ZrSeF2 (P-1) by r2SCAN+rVV10 → cell volume 823.7 Å³, number of atoms in the cell 48
PdSnSe (P213) by DFT (r2SCAN) → unit-cell volume 253.8 Å³, number of atoms in the cell 12
La3BiSe3 (C2/m) by HISS → unit cell volume (28 atoms) 1027 Å³
LaIr3 (R-3m) by PET-OMat-S (machine-learned potential) → volume of the unit cell (hexagonal axes, 36 atoms) 677.0 Å³
LaNiGe (I41md) by hybrid DFT (HSE06) → unit-cell volume 252.9 Å³, number of atoms in the cell 12
Os2As2TeSe (P21) by r2SCAN+rVV10 → unit-cell volume 227.4 Å³, number of formula units Z 2, volume per atom 18.95 Å³
ScIr4InAs (P4/mmm) by DFT (r2SCAN) → cell volume V (7 atoms) 114.1 Å³
Pt3Rh2Al (Cmmm) by HISS → unit cell volume (Z = 4) 339.9 Å³, volume per atom 14.16 Å³
Ag3Au5 (Cmmm) by r2SCAN+rVV10 → cell volume 273.3 Å³, number of formula units Z 2, volume per atom 17.08 Å³
perovskite LaScO3 by BLYP → conventional cell volume 279.4 Å³, number of atoms in the cell 20
half-Heusler LiInGe (F-43m) by optB88-vdW → unit-cell volume (12 atoms) 265.1 Å³
BaPdPO6 (P312) by SevenNet-0 (machine-learned potential) → unit-cell volume (Z = 1) 125.9 Å³
Hf6CoGe2 (P-62m) by DFT (r2SCAN) → unit cell volume 169.5 Å³, number of atoms in the cell 9, volume per atom 18.83 Å³
Be3CrO5H (P-3m1) by r2SCAN+rVV10 → cell volume V 147.6 Å³, number of formula units Z 2
Zn2Sn5As8 (P-42m) by r2SCAN+rVV10 → cell volume V (Z = 1) 392.7 Å³
Ta3Nb4V (P4/mmm) by DFT (r2SCAN) → volume of the unit cell (Z = 1) 141.0 Å³
EuGaAl (P63/mmc) by DFT (r2SCAN) → cell volume 145.0 Å³, number of formula units Z 2
LuGe2TaO6 (Fm-3m) by DFT (LDA) → unit cell volume (40 atoms) 526.9 Å³
CuBr (Cmcm) by r2SCAN+rVV10 → volume of the unit cell (8 atoms) 186.3 Å³
ordered Sn0.2Si0.3Ge0.5 (I-4m2) by GFN1-xTB (tight binding) → volume of the conventional unit cell 499.3 Å³, number of atoms in the cell 20
CaMgSiO4 olivine by revTPSS → unit-cell volume 344.1 Å³, number of formula units Z 4, volume per atom 12.29 Å³
CuBiTiS4 (Imma) by hybrid DFT (HSE06) → volume of the unit cell 588.8 Å³, number of atoms in the cell 28, volume per atom 21.03 Å³
YAsTe (P4/nmm) by hybrid DFT (HSE06) → unit-cell volume 149.2 Å³, number of atoms in the cell 6
Nb2CuAl3 (P63/mmc) by DFT (PBEsol) → unit cell volume 178.6 Å³, number of atoms in the cell 12, volume per atom 14.89 Å³
In5Sn6 (C2/m) by DFT (PBEsol) → volume of the conventional unit cell (22 atoms) 592.7 Å³
RbAgZrSeS2 (Cmcm) by DFT (r2SCAN) → unit cell volume 610.8 Å³, number of atoms in the cell 24, volume per atom 25.45 Å³
Mn14FeGa (Amm2) by SevenNet-0 (machine-learned potential) → unit cell volume 352.4 Å³, number of formula units Z 2
Sc3Se3S (Pm-3m) by r2SCAN+rVV10 → unit-cell volume 150.2 Å³, number of formula units Z 1, volume per atom 21.45 Å³
ordered Hf0.5Ti0.5N (P4/nmm) by DFT (PBE) → unit-cell volume (8 atoms) 86.66 Å³
CsLi2Sb (Fm-3m) by r2SCAN+rVV10 → volume of the unit cell 446.2 Å³, number of atoms in the cell 16
TiTaWAl (F-43m) by DFT (r2SCAN) → conventional cell volume 261.6 Å³, number of atoms in the cell 16
Hf4V2Ge5 (Ibam) by DFT (PBEsol) → volume of the conventional unit cell (Z = 4) 723.2 Å³